Task: estimate the DFT (r2SCAN) result for Be₄SiN₄ [P6₃mc].
Answer: magnetic moment per formula unit 0.00 μB

Q: What does r²SCAN+U+rVV10 give for RbCoMnCl₆ [P1]?
A: The total magnetic moment is 0.00 μB/formula unit.

Task: estimate the r²SCAN+rVV10 result for La5IrIn2 [Pbam].
Answer: net magnetic moment 0.00 μB per formula unit

Q: What does DFT (PBE) give for HoAu₃ [Pmma] (remark: 4f moments left out)?
A: The magnetic moment is 0.00 μB/formula unit.

Q: What does r²SCAN+rVV10 give for Cs₂LiVO₄ [Pmn2₁]?
A: The total spin moment is 0.00 μB/formula unit.

Q: What does r²SCAN+rVV10 give for AgHgAsS3 [Cc]?
A: The magnetic moment is 0.00 μB per formula unit.

Task: estimate the DFT (r2SCAN) result for Ce₂Fe₁₂Co₅ [R3̄m].
Answer: net moment 37.73 μB/formula unit

Q: What does DFT (r2SCAN) give for AgIn₂PSe₂ [I4̄m2]?
A: The magnetic moment is 0.00 μB/formula unit.